DFT results

We ran PET-OMat-S (machine-learned potential) on IrRh2Al3 in Cmmm and found that its unit-cell volume is 162.9 Å³ and its number of atoms in the cell is 12.

When Al1 N4 Sc3 in Pm-3m, no. 221 is calculated with LDA, the volume of the unit cell is 82.50 Å³ and the number of formula units Z is 1.

When La1 Pd1 Sb1 in P63mc, no. 186 is calculated with r²SCAN+rVV10, the cell volume (6 atoms) is 150.7 Å³ and the volume per atom is 25.12 Å³.

When TiPt2S2Se4 in Cm is calculated with PET-MAD-S 1.6+D3(BJ) (machine-learned potential), the unit-cell volume is 374.9 Å³, the number of formula units Z is 2 and the volume per atom is 20.83 Å³.

We ran r²SCAN on O24 V8 Y7 in Cm, no. 8 and found that its unit-cell volume (78 atoms) is 874.4 Å³.

When Ti2WCo3Al2Ge in Pm is calculated with PBEsol, the unit-cell volume (9 atoms) is 120.5 Å³.

When Co3 Ti4 W1 in P4/mmm, no. 123 is calculated with HSE06, the cell volume V (Z = 1) is 108.9 Å³ and the volume per atom is 13.61 Å³.

We ran r²SCAN on Ga3 Hf5 in P63/mcm, no. 193 and found that its volume of the conventional unit cell is 310.0 Å³, its number of formula units Z is 2 and its volume per atom is 19.38 Å³.

When Ba1 Cd1 Na1 Sb1 in P-43m, no. 215 is calculated with SevenNet-0 (machine-learned potential), the unit cell volume is 543.8 Å³, the number of formula units Z is 4 and the volume per atom is 33.98 Å³.

We ran r²SCAN+U on HfO2 (hafnium oxide) in Pbcn, no. 60 and found that its volume of the unit cell is 147.0 Å³ and its number of formula units Z is 4.

We ran PBE on Hf1 Si4 Zr1 in Pmma, no. 51 and found that its unit cell volume is 199.3 Å³ and its number of formula units Z is 2.

We ran r²SCAN on Hg1 I4 Na2 in I-4, no. 82 and found that its unit cell volume is 612.1 Å³ and its number of formula units Z is 2.